DFT results

formula  symmetry  method  result
Na5AuSe12  P21  r²SCAN+rVV10  volume of the unit cell (Z = 2) 935.3 Å³
tetragonal MgCa₃O₄  #123  SevenNet-0 (machine-learned potential)  volume of the unit cell 105.4 Å³; number of atoms in the cell 8
trigonal MoHfC  #156  PBEsol  volume of the unit cell (Z = 1) 41.41 Å³
trigonal Al₄Nb₄Si₄C₁₁  #156  r2SCAN  volume of the unit cell 253.7 Å³; number of atoms in the cell 23
rhombohedral Sc₂SeO  #166  PBEsol  volume of the unit cell (hexagonal axes, 12 atoms) 178.5 Å³
tetragonal GaAgZr  #107  MACE-MPA-0 (machine-learned potential)  volume of the unit cell 110.1 Å³; number of formula units Z 2
monoclinic VNb₂Mg₂O₈  #15  r²SCAN+U  volume of the unit cell (Z = 4) 581.4 Å³
cubic AuNi₂  #227  PBEsol  volume of the unit cell (Z = 8) 298.7 Å³
cubic SnMn₃C  #221  optB86b-vdW  volume of the unit cell 58.00 Å³; number of atoms in the cell 5
In2BiTe  R-3m  r2SCAN  volume of the unit cell (hexagonal axes, Z = 3) 364.3 Å³; volume per atom 30.36 Å³
wurtzite AlSb  P63mc  LDA  volume of the unit cell (4 atoms) 114.8 Å³
monoclinic MnCoSrN₂  #9  r2SCAN  volume of the unit cell 269.2 Å³; number of formula units Z 4
orthorhombic Mn₄WNb₇Ge₂  #25  r2SCAN  volume of the unit cell (Z = 1) 221.2 Å³; volume per atom 15.80 Å³
rhombohedral Zr₂TiMo₂N₅  #160  PBEsol  volume of the unit cell (hexagonal axes) 313.8 Å³; number of formula units Z 3
PbFCl-type PrOCl  -  PBE  volume of the unit cell 113.1 Å³; number of atoms in the cell 6
trigonal W₇Ta₂  #164  PBEsol  volume of the unit cell (9 atoms) 144.3 Å³